Calculated properties

Sr4GaBi4 [P42/nmc] was studied in r²SCAN+rVV10, where its calculated band-gap energy (incl. SOC) equals 0.00 eV.
Within DFT-r2SCAN, Hf$_5$CN$_4$ [R-3m] is found to have a calculated band-gap energy (incl. SOC) of 0.00 eV.
PtSi$_{64}$ [R-3m] was studied in DFT-HSE06, where its calculated band-gap energy (incl. SOC) equals 0.82 eV.
Within DFT-r2SCAN, AcPt$_2$Si$_2$ [P4/nmm] is found to have a calculated band-gap energy (incl. SOC) of 0.00 eV.